First-principles data

At the r2SCAN+U level, trigonal indium vanadium molybdenum oxide InVMo₂O₈ (P-3m1, trigonal) shows a Vzz at the In nucleus of -4.30 ×10²¹ V/m², an In quadrupolar asymmetry parameter ηQ of 0.03, an absolute value of eQV_zz/h at the indium nucleus of 80.2 MHz, a position of the highest-frequency peak in the indium NQR spectrum of 13.4 MHz, a Vzz at the V nucleus of 7.63 ×10²¹ V/m² and a V quadrupolar asymmetry parameter ηQ of 0.29.
At the r2SCAN level, monoclinic Ir-Cu-Ga compound IrCuGa₃ (C2/m, monoclinic) shows a resistivity–mean free path product along the worst axis of 28.3 ×10⁻¹⁶ Ω m².
According to r2SCAN, monoclinic LiBrO₄·H₂O (C2/c, monoclinic) has a hull distance of 171 meV atom⁻¹, a cohesive energy per atom of 3.02 eV per atom and a crystal density of 2.86 g cm⁻³.
At the r2SCAN+rVV10 level, orthorhombic cesium silver phosphide Cs₂AgP (Cmcm, orthorhombic) shows a stiffness coefficient c44 of 19.8 GPa, a stiffness coefficient c55 of 5.4 GPa and a stiffness coefficient c66 of 2.5 GPa.
According to r2SCAN, HgAl2S4 (I-4) (at 300 K) has a phonon thermal conductivity along the a axis of 2.8 W/m·K, a κL,b of 2.8 W/m·K and a c-axis phonon thermal conductivity kph of 2.8 W/m·K.
According to Boltzmann equation in PET-MAD, on a structure that the potential relaxed and DFT didn't, with Ge's mass set to 118.7, TiNiGe half-Heusler (temperature: 300, mass of: Ge, mass: 118.7) has an average lattice thermal conductivity at 300 K from the Boltzmann transport equation (machine-learned potential, mass of one element changed) of 20.85 W/m·K, a largest principal value of the MLIP-BTE lattice thermal conductivity tensor at 300 K after mass substitution on one element of 20.85 W/m·K, a smallest eigenvalue of κ_lat (MLIP, phonon BTE, T = 300 K, one element's mass altered) of 20.85 W/m·K, a lattice thermal conductivity anisotropy ratio κ_max/κ_min at 300 K (BTE, machine-learned potential, one element's mass changed) of 1.00, an average isotopically pure lattice thermal conductivity at 300 K (BTE, machine-learning potential, atomic mass of one element changed) of 23.81 W/m·K and an average fractional linewidth Γ/ω at T = 300 K from the ML-potential phonon BTE with a fictitious mass for one atomic species of 0.42 %.
According to r2SCAN, orthorhombic thorium chromium boride ThCr₂B₆ (Immm, orthorhombic) has a N_6d(EF) of Th in states/(eV·Th atom) of 0.12, a N_5f(EF) of Th in states/(eV·Th atom) of 0.27, a N_3d(EF) of Cr in states/(eV·Cr atom) of 0.82 and a N_2p(EF) of B in states/(eV·B atom) of 0.078.
According to optB88-vdW, trigonal Hf₃GeSn₂ (P3m1, trigonal) has a min. optical phonon freq. at Γ (imag. as negative) of 14.41 1/cm.
According to BEEF-vdW, orthorhombic V₃BC₃ (Imm2, orthorhombic) has an average DOS within approximately ±0.2 eV of the Fermi level of 0.708 states/eV per atom.
At the r2SCAN+rVV10 level, a CaF₂(111)/PtF₄(110) stack shows an ideal work of separation (W_sep) of 0.975 J m-2, a smallest cross-interface atomic separation of 1.94 Å and an interface dipole potential of -1.68 eV.
According to r2SCAN, tetragonal Cr-Pt-Zn compound CrPt₉Zn₂ (P4/mmm, tetragonal) has a stiffness coefficient c11 of 320 GPa, a stiffness coefficient c12 of 185 GPa, a stiffness coefficient c13 of 197 GPa, a stiffness coefficient c33 of 316 GPa, a stiffness coefficient c44 of 110 GPa and a stiffness coefficient c66 of 97.1 GPa.
According to MACE-MPA-0 (machine-learned potential), trigonal In₃Al₃PSb₅ (P3m1, trigonal) has a G_Hill of 21.21 GPa, a VRH-averaged elastic modulus E of 55.45 GPa, an elastic stiffness coefficient c11 of 75.24 GPa, an elastic stiffness coefficient c12 of 36.64 GPa, an elastic stiffness coefficient c13 of 27.91 GPa and an elastic stiffness coefficient c33 of 95.98 GPa.
According to r2SCAN, tetragonal Zr-Nb-Pt compound Zr₂NbPt (P4/mmm, tetragonal) has a Re(ε) at 633 nm of -7.7 and an imaginary relative permittivity (2nk) at 633 nm of 25.
According to r2SCAN+rVV10, monoclinic cesium uranium sulfide Cs₂U₃S₈ (C2/m, monoclinic) has a magnetic moment of 0.2 μB per atom.
According to r2SCAN, tetragonal Sr-Mg-Pt-In compound SrMgPt₂In (I-4m2, tetragonal) has a g(EF) of 0.40 per eV per atom.
According to r2SCAN+U, triclinic NiP₂TeO₈ (P-1, triclinic) has a Te 5p electron count per atom (filled states) of 1.8, a DOS-weighted average of E − E_VBM over occupied Te 5p states of -5.52 eV, an O 2p electron count per atom (filled states) of 5.0 and a DOS-weighted average of E − E_VBM over occupied O 2p states of -3.30 eV.